Sr16V8O31 in No. 1 by r2SCAN+U -> Bader partial charge averaged over Sr sites 1.58 e, Bader partial charge averaged over V sites 2.10 e, Bader partial charge averaged over O sites -1.36 e
K2PdAs2 in No. 63, T = 300 K by r2SCAN+rVV10 -> phonon thermal conductivity (κph) 0.93 W m⁻¹ K⁻¹, isotope-pure lattice thermal conductivity (LTC) 0.93 W m⁻¹ K⁻¹, phonon thermal conductivity κph in grains of size 100 nm 0.71 W m⁻¹ K⁻¹, phononic thermal diffusivity 0.64 mm²/s, isochoric heat capacity Cv 1.46 MJ/(m³ K), heat-capacity-weighted anharmonic phonon linewidth as a percentage of frequency 4.3
Sc2TiNi9 in P4/mmm by r2SCAN -> small-sphere absorption in water over the 400–700 nm range 9.1 μm²/μm³, small-sphere absorption in water over the 700–1350 nm range 2.2 μm²/μm³
AgBiO2 in No. 11, T = 600 K by r2SCAN+rVV10 -> phonon thermal conductivity (κph) 1.8 W m⁻¹ K⁻¹, isotope-pure lattice thermal conductivity (LTC) 1.8 W m⁻¹ K⁻¹, phonon thermal conductivity κph in grains of size 100 nm 1.6 W m⁻¹ K⁻¹, phononic thermal diffusivity 0.77 mm²/s, isochoric heat capacity Cv 2.37 MJ/(m³ K), heat-capacity-weighted anharmonic phonon linewidth as a percentage of frequency 7.4
Zn3TeSe2 in Cc, at 300 K by r2SCAN+rVV10 -> lattice thermal conductivity along the a axis 12 W m⁻¹ K⁻¹, κL,b 10 W m⁻¹ K⁻¹, κL,c 12 W m⁻¹ K⁻¹
β-Na2U2O7 by r2SCAN+rVV10 -> K0 76 GPa
BaCaFe4O7 in Cc by r2SCAN+U -> magnetic moment 0.00 Bohr magnetons per atom
LaPtGa2 in No. 63 by r2SCAN -> DOS(EF) (with SOC) 0.65 per eV per atom
NaY2OsO6 in P21/c by PBEsol+U -> ε_inf 5.12, phonon contribution to the static permittivity 15.3, optical refractive index 2.26, birefringence Δn 0.088, reflectivity below the band gap 0.150, electronic contribution to the polarizability 16.8 Å³ per formula unit
RbAu in No. 221 by r2SCAN -> strongest IR peak position 71 1/cm, infrared intensity IIR of the strongest IR-active phonon 64.5 km/mol, infrared intensity sum 64.5 km/mol, maximum polar LO phonon wavenumber 90 1/cm
ZrNiSb in No. 62 by r2SCAN -> mean screening shift of the Ni 2p3/2 core level -0.05 eV
CrIr5 in No. 65 by r2SCAN -> plasma energy ħω_p 7.27 eV, Fermi velocity vF (rms) 6.21 ×10⁵ m/s, ρ·λ 6.22 ×10⁻¹⁶ Ω m², ωp,min 6.41 eV, Drude plasma energy (maximum over directions) 7.70 eV, ρλ along the most favorable axis 5.61 ×10⁻¹⁶ Ω m²
Zr2MnFeIr2Al2 in P-4m2 by PBEsol+DMFT -> max. long-lived d moment (PM state) 1.376 μ_B, max. instantaneous d moment 2.238 μ_B, quasiparticle mass enhancement 1.971
SnSb4Te7 in P-3m1 by r2SCAN+rVV10 shifted to the HSE06 gap -> ordinary index no at 589 nm (E ⊥ c) 4.21, RI at 589 nm (along c) 5.30
Zn3SeS2 in Cc, N on Se's site, in the growth that favours it most by r2SCAN with HSE06 band edges -> formation energy in the +1 charge state with the Fermi level at the valence band maximum 3.59 eV, formation energy in the 0 charge state with the Fermi level at the valence band maximum 3.04 eV, formation energy in the -1 charge state with the Fermi level at the valence band maximum 3.14 eV
BaCuInSn2 in No. 44 by r2SCAN -> ρλ along the worst axis 33.7 ×10⁻¹⁶ Ω m²
SrErIr4 in No. 216 by HISS (remark: doubtful: the run may have ended in a false, metastable or unconverged electronic or spin state) -> magnetic moment 0.60 Bohr magnetons per atom
Ba3Sc2H2O5 in No. 139, T = 300 K by r2SCAN -> grain-interior phonon thermal conductivity parallel to a at 100 nm grain size 5.0 W m⁻¹ K⁻¹, grain-interior phonon thermal conductivity parallel to b at 100 nm grain size 5.0 W m⁻¹ K⁻¹, phonon thermal conductivity in the c direction inside one 100 nm grain 1.1 W m⁻¹ K⁻¹
Mg4Nb2Se9 in No. 176 by HSE06 -> calculated direct band gap 1.821 eV
PbPdO2 in Imma by r2SCAN -> reflectance at a wavelength of 450 nm 35 %, reflectance at a wavelength of 550 nm 34 %, reflectance at a wavelength of 633 nm 33 %, reflectance at a wavelength of 650 nm 32 %
Ca2Mg7 in No. 166 by r2SCAN -> calculated band gap 0.00 eV
Ca4BiO(PO4)3 in P21/m by r2SCAN -> Bi 6s orbital occupancy per atom 1.9, normalized first moment of the occupied Bi 6s projected density of states about the VBM -7.88 eV, Bi 6p orbital occupancy per atom 1.3, normalized first moment of the occupied Bi 6p projected density of states about the VBM -3.70 eV, P 3p orbital occupancy per atom 1.0, normalized first moment of the occupied P 3p projected density of states about the VBM -5.56 eV
B2PAs in No. 26, (001) biaxial strain, ε = +1.2% by r2SCAN -> calculated direct band gap 1.230 eV
LaRhC2 in No. 76 by r2SCAN+rVV10 -> G-modulus 59 GPa, Young's modulus (Y) 157 GPa
SrNb2V2O11 in No. 8, vacancy on the O sublattice, 4b site (0.47, 0.26, 0.74) by r2SCAN with HSE06 band edges (remark: further charges may be stable; By its imaginary polar vibration the perfect crystal would distort at 0 K, and these numbers are for the undistorted form) -> ZPL energy for hole capture by the +1 charge state 3.25 eV, relaxation energy for hole capture in charge state +1 1.20 eV, ⟨ħω⟩ (h⁺ capture, initial q = +1) 80 meV, lower-bound Huang-Rhys factor for capture of a hole by the defect with charge +1 15.1, classical hole capture barrier from the configuration coordinate diagram (initial charge +1) 0.87 eV, emission maximum assuming radiative hole capture by a center of charge +1 2.05 eV
Y4Ti3GeO14 in No. 166 by r2SCAN -> first moment of the normalized yttrium partial phonon density of states 161 1/cm, first moment of the normalized titanium partial phonon density of states 288 1/cm, first moment of the normalized germanium partial phonon density of states 270 1/cm, first moment of the normalized oxygen partial phonon density of states 434 1/cm
SrLaMgTaO6 in No. 7 by r2SCAN -> EFG tensor eigenvalue Vzz for Sr -4.47 ×10²¹ V/m², electric field gradient asymmetry η at the strontium nucleus 0.48, magnitude of the Sr quadrupole coupling constant 33.0 MHz, max. NQR freq. (Sr) 5.39 MHz, EFG tensor eigenvalue Vzz for La -10.4 ×10²¹ V/m², electric field gradient asymmetry η at the lanthanum nucleus 0.39
luzonite-type InGa3P4, T = 600 K by r2SCAN -> cubic-to-harmonic force ratio in percent at classical thermal displacements 22, four-phonon scattering as a percentage of all scattering of heat-carrying phonons 32, wave-like tunneling share of κL in percent 1
C18H12N2O2 in C2, at 6 GPa by r2SCAN+D3(BJ) -> calculated band gap 2.78 eV
CaCoPdGe2 in I-4m2 by r2SCAN -> K0 93 GPa
MnGaAlSe4 in No. 82, T = 600 K by r2SCAN+rVV10 -> phonon thermal conductivity (κph) 2.9 W m⁻¹ K⁻¹, isotope-pure lattice thermal conductivity (LTC) 2.9 W m⁻¹ K⁻¹, phonon thermal conductivity κph in grains of size 100 nm 1.9 W m⁻¹ K⁻¹, phononic thermal diffusivity 1.8 mm²/s, isochoric heat capacity Cv 1.64 MJ/(m³ K), heat-capacity-weighted anharmonic phonon linewidth as a percentage of frequency 2.1
Tl2PbTeO8 in No. 10 by r2SCAN -> E_hull 51 meV atom⁻¹, cohesive energy 3.57 eV per atom, density 8.81 g/cm^3, ΔHf (incl. SOC) -0.857 eV per atom